Simulation summary

Calculations on CrCu₂S₄ (I4̄2m, no. 121) with r²SCAN+rVV10 yield a hole eff. mass (directional harmonic avg.) of 0.738 mₑ. Calculations on Co₅La (Cmmm, no. 65) with DFT (r2SCAN) yield a Co–Co nearest-neighbor distance of 2.41 Å and a shortest La–Co bond length of 2.94 Å. With PBEsol+DMFT at 600 K with a fixed double counting, paramagnetic, we obtain for C₂NbV (R3̄m, no. 166) (double counting: fixed, bands: pbesol, kelvin: 600) a DMFT-calculated electronic gap of the paramagnet of 0.0 eV, a mass enhancement m*/m from DFT+DMFT of 1.20, a linear specific-heat coefficient γ (DMFT, per f.u.) of 4.8 mJ/(mol K²), a largest dynamically screened local magnetic moment along a single axis in the paramagnetic phase (DMFT) of 0.20 Bohr magnetons and a largest equal-time local moment along one axis in DMFT of 1.76 Bohr magnetons. With r²SCAN+rVV10, we obtain for K₂NpRh₂Se₆ (C2/m, no. 12) an E above hull of 31 meV atom⁻¹, an E_coh of 4.24 eV per atom, a theoretical density of 5.86 g/cm³ and a heat of formation with spin-orbit effects included of -1.092 eV per atom. Calculations on Al₂FeSi₂W (Pmma, no. 51) with DFT (r2SCAN) yield a magnetic moment per atom of 0.00 μB per atom. Calculations on BaNi2Zn (R-3m) with DFT (r2SCAN) yield a free-carrier plasma frequency of 4.66 eV, a Fermi velocity vF (rms) of 5.22 ×10⁵ m/s, an interconnect figure of merit ρλ of 12.3 ×10⁻¹⁶ Ω m², a lowest Drude plasma frequency of 2.53 eV, a maximum Drude plasma frequency of 5.42 eV and an electrical resistivity times electron mean free path (ρ·λ) for transport along the best axis of 9.26 ×10⁻¹⁶ Ω m². In experiments on MnSe (cubic, Fm-3m), the refractive index is 2.697. In experiments on MnSe (α, Fm-3m), the electronic permittivity is 8 (between 0.1 and 1.0 eV, infrared reflectivity dispersion analysis). Calculations on MnSe (R3̄m, no. 166) with r²SCAN shifted to the HSE06 gap yield a long-wavelength refractive index of 2.87, an electronic part of the relative permittivity (εel) of 8.22, a real part of the complex refractive index at 589 nm of 3.15, a long-wavelength birefringence of 0.017, a birefringence at 589 nm of 0.008 and a direct optical absorption onset E_onset at 1 μm⁻¹ of 2.84 eV. With r²SCAN+rVV10 with HSE06 band edges, we obtain for the rhombohedral Ba₃W₂O₉(112̄0)/TiO₂(100) [P4₂/mnm] heterointerface a VBO (film relative to the substrate) of 0.631 eV and a CBO (film relative to the substrate) of 2.18 eV.